Simulation summary

compound  space group  system  method  remark  result
Ba$_{2}$LaMoO$_{6}$  P2$_{1}$/c  -  r2SCAN+U  -  nearest neighbours (Mo–O) 1.92 Å; nearest neighbours (La–O) 2.34 Å; nearest neighbours (Ba–O) 2.72 Å
AgHg$_{2}$AlSe$_{4}$  I-42m  Zn on the Hg site, sublattice concentration 1/8  SevenNet-0+D3(BJ) (machine-learned potential)  -  substitution energy -1.0 eV
Sb$_{2}$Se$_{2}$S  R3m  hole carriers  r2SCAN + spin-orbit coupling  The undoped crystal's own electrons and holes change the coefficient by 10 μV/K or more up to 10¹⁸ per cm³ at 600 K and up to 10¹⁹ at 900 K, and the second set's often at heavier doping and lower temperature too. Those values hang on the gap, and on giving electrons and holes the same relaxation time. r2SCAN usually makes a gap too narrow. HSE06 gives these bands a gap of 0.55 eV  Seebeck coefficient at 900 K (doping 1e+18 per cm³) 35 μV/K; Seebeck coefficient at 900 K (doping 1e+19 per cm³) 272 μV/K; Seebeck coefficient at 900 K (doping 1e+20 per cm³) 317 μV/K; Seebeck coefficient at 900 K (doping 1e+21 per cm³) 142 μV/K
IrGe  P63/mmc  -  r2SCAN  -  field gradient Vzz (Ge) 2.57 ×10²¹ V/m²; field gradient's asymmetry (Ge) 0.00; quadrupole coupling size (Ge) 12.2 MHz; highest NQR line (Ge) 2.03 MHz
C$_{17}$H$_{16}$N$_{2}$O$_{4}$  P-1  -  r2SCAN+rVV10  -  mean electron effective mass 6.50 m_e
ScIrGa$_{2}$  Cmcm  -3% [010] uniaxial strain  r2SCAN  -  lowest optical phonon at the zone centre (negative if imaginary) 76.54 cm⁻¹
BaAgGa$_{3}$  I4mm  (001) in-plane biaxial strain of +2.4%, no out-of-plane cell relaxation  r2SCAN  -  lowest optical phonon at the zone centre (negative if imaginary) 61.20 cm⁻¹
LiIn$_{2}$CrBr$_{6}$  P2$_{1}$/c  -  r2SCAN+U+rVV10  -  field gradient Vzz (Li) 0.027 ×10²¹ V/m²; field gradient's asymmetry (Li) 0.21; quadrupole coupling size (Li) 0.026 MHz; highest NQR line (Li) 0.013 MHz; field gradient Vzz (In) 1.87 ×10²¹ V/m²; field gradient's asymmetry (In) 0.65
MnCu$_{7}$Zn$_{4}$  P-1  -  r2SCAN  -  resistivity times mean free path along worst axis 18.3 ×10⁻¹⁶ Ω m²
CaMgP2O7  P-1  Mg vacancy  r2SCAN with HSE06 band edges  -  zero phonon line (electron capture at charge -1) 4.75 eV; relaxation energy (electron capture at charge -1) 1.67 eV; mean phonon energy (electron capture at charge -1) 77 meV; lower bound on the Huang Rhys factor (electron capture at charge -1) 21.6; classical barrier to nonradiative capture (electron capture at charge -1) 1.43 eV; emission peak if radiative (electron capture at charge -1) 3.09 eV
BaTiSe$_{3}$  P6$_{3}$/mmc  -  r2SCAN + spin-orbit coupling  The undoped crystal's own electrons and holes change the coefficient by 10 μV/K or more up to 10²¹ per cm³ at 300 K, up to 10²¹ at 600 K and up to 10²¹ at 900 K, and the second set's often at heavier doping and lower temperature too. Those values, of which some even have their sign reversed, hang on the overlap, and on giving electrons and holes the same relaxation time. r2SCAN can close a real gap. HSE06 gives these bands no gap  undoped conductivity over relaxation time (a, 300 K) 17 ×10¹⁸ per Ω m s; undoped conductivity over relaxation time (a, 600 K) 20 ×10¹⁸ per Ω m s; undoped conductivity over relaxation time (a, 900 K) 24 ×10¹⁸ per Ω m s; undoped conductivity over relaxation time (c, 300 K) 62 ×10¹⁸ per Ω m s; undoped conductivity over relaxation time (c, 600 K) 71 ×10¹⁸ per Ω m s; undoped conductivity over relaxation time (c, 900 K) 83 ×10¹⁸ per Ω m s
Y$_{2}$Te$_{3}$  Immm  -  HSE06+D3  -  calculated least direct gap 1.75 eV; calculated band gap with spin-orbit coupling 0.57 eV; density 5.67 g/cm³; energy above competing phases 74 meV/atom
GaRuF$_{6}$  R-3  calculated at 600 K  r2SCAN  -  lattice thermal conductivity 6.2 W/(m K); isotopically pure lattice thermal conductivity 6.2 W/(m K); lattice thermal conductivity in 100 nm grains 5.0 W/(m K); lattice thermal diffusivity 1.9 mm²/s; isochoric heat capacity 3.30 MJ/(m³ K); heat capacity weighted anharmonic linewidth percent of frequency 5.4
Ni(001)/orthorhombic perovskite-structured CaSnO$_{3}$(001) stack  -  -  r2SCAN+rVV10 with HSE06 band edges  -  electron barrier 0.847 eV
Mo$_{2}$O$_{3}$  R-3c  double counting: following, bands: r2scan, kelvin: 600  r2SCAN+DMFT at 600 K  -  magnetic ions' share of the states at the poorer edge of the gap by DMFT, taken as 0 if there is no gap or a wide band sets it 0.00 %
Ca$_{2}$NbMoO$_{6}$  P2$_{1}$/c  -  r2SCAN+U  -  shear modulus 87.2 GPa; Young's modulus 224 GPa; Poisson ratio 0.28; density 4.95 g/cm³; hydrostatic bulk modulus 172 GPa; universal anisotropy index 0.35
LiAs  P2$_{1}$/c  n-type carriers  HSE06 + spin-orbit coupling  -  Seebeck coefficient at 300 K (doping 1e+18 per cm³) -480 μV/K; Seebeck coefficient at 300 K (doping 1e+19 per cm³) -285 μV/K; Seebeck coefficient at 300 K (doping 1e+20 per cm³) -116 μV/K; Seebeck coefficient at 300 K (doping 1e+21 per cm³) -50 μV/K
TlCm$_{5}$Se$_{8}$  I-4  -  r2SCAN+rVV10  -  field gradient Vzz (Tl) 8.62 ×10²¹ V/m²; field gradient's asymmetry (Tl) 0.00
In$_{2}$TaBr$_{6}$  P-1  -  r2SCAN+rVV10 shifted to the HSE06 gap  -  refractive index at long wavelengths 2.30; electronic permittivity 5.27; refractive index at 589 nm 2.37; birefringence at long wavelengths 0.114; birefringence at 589 nm 0.239; onset of direct absorption at 1 per μm 1.36 eV
CuNb2Sb3  P-4m2  -  PBEsol  -  lowest optical phonon at the zone centre (negative if imaginary) 91.66 cm⁻¹
YIn(AsO$_{4}$)$_{2}$  I-4m2  -  r2SCAN  -  largest shear thickness coupling k2 0.1 %; largest clamped film e31f 0.08 C/m²; largest harvesting figure 0.08 GPa
Pt$_{7}$Cu/BAs(001) metal-semiconductor junction  -  -  r2SCAN with HSE06 band edges  this method failed its lab check  electron barrier 1.29 eV; hole barrier 0.47 eV
Mo4ReS9Te  No. 8  -  r2SCAN+D3(BJ)  -  density of states within about 0.4 eV of the Fermi level 0.428 states/eV per atom; spin polarisation near the Fermi level 9.26 %; largest spin moment on one atom 0.571 μB
Fe$_{4}$Ni$_{5}$Pt  C2/m  -  r2SCAN + spin-orbit coupling  -  magnetic anisotropy constant 2.56 MJ/m³; magnetic anisotropy energy 0.21 meV per magnetic atom; magnetic anisotropy field 4.1 T; magnetic hardness parameter 1.13; bound on the energy product 501 kJ/m³; spin magnetisation 1.59 T
LaAg2Al2  P4/nmm  -  r2SCAN  -  width of hyperbolic range 0.00 eV; mean interband ε2 from 800 to 2500 nm 29
TaGeSi  P3212  -  r2SCAN  -  colour CIELAB (L*) 79; colour CIELAB (a*) -4; colour CIELAB (b*) 0.00; colour CIELAB (C*) 4
Sr$_{2}$AlGe$_{3}$  Fmmm  -  r2SCAN  -  reflectance (450 nm) 46 %; reflectance (550 nm) 41 %; reflectance (633 nm) 42 %; reflectance (650 nm) 43 %
Ba$_{2}$CaPo$_{3}$  P-3m1  -  r2SCAN + spin-orbit coupling  -  valence spin splitting 0.00 meV; valence spin splitting coefficient α 0.00 eV Å; conduction spin splitting 0.00 meV; conduction spin splitting coefficient α 0.00 eV Å
Cs4FeSe4  P42/nmc  -  r2SCAN+rVV10 shifted to the HSE06 gap  -  calculated onset above band gap 0.09 eV; direct absorption at 589 nm 13 per μm; efficiency of an ideal solar cell 0.5 μm thick by direct absorption 10.7 %
Hf$_{3}$TaWSi$_{3}$N  P-31m  (10-10) surface plane  PBEsol  -  surface energy 2.4 J/m2
Zr$_{2}$SSe$_{2}$Te  Cm  -1.5% [010] uniaxial strain, lateral dimensions fixed  LDA  -  density of states within about 0.2 eV of the Fermi level 0.133 states/eV per atom
Ga$_{3}$AlAs$_{3}$Sb  R3m  -  r2SCAN  -  lowest optical phonon at the zone centre (negative if imaginary) 45.47 cm⁻¹; mean lattice thermal conductivity at 300 K 26.96 W/(m K); lattice thermal conductivity across the c axis at 300 K 31.19 W/(m K); mean lattice thermal conductivity at 300 K with a single isotope of each element 27.50 W/(m K)